Compound; Symmetry; Theory; Result
NiRh2Te4; No. 12; r2SCAN meta-GGA; "second-order elastic constant C44 49.0 GPa; second-order elastic constant C55 41.7 GPa; second-order elastic constant C66 29.1 GPa; second-order elastic constant C15 -16.0 GPa; second-order elastic constant C25 4.8 GPa; second-order elastic constant C35 -2.4 GPa"
SmPdGa; Pnma; r2SCAN meta-GGA; "second-order elastic constant C11 122 GPa; second-order elastic constant C12 63.3 GPa; second-order elastic constant C13 76.2 GPa; second-order elastic constant C22 158 GPa; second-order elastic constant C23 95.6 GPa; second-order elastic constant C33 137 GPa"
AgZr4; No. 12; r2SCAN meta-GGA; "second-order elastic constant C11 149 GPa; second-order elastic constant C12 65.5 GPa; second-order elastic constant C13 72.3 GPa; second-order elastic constant C22 155 GPa; second-order elastic constant C23 82.4 GPa; second-order elastic constant C33 143 GPa"
Y(OH)2I; P21/m; r2SCAN+rVV10; "second-order elastic constant C11 96.6 GPa; second-order elastic constant C12 34.3 GPa; second-order elastic constant C13 24.7 GPa; second-order elastic constant C22 129 GPa; second-order elastic constant C23 25.0 GPa; second-order elastic constant C33 39.1 GPa"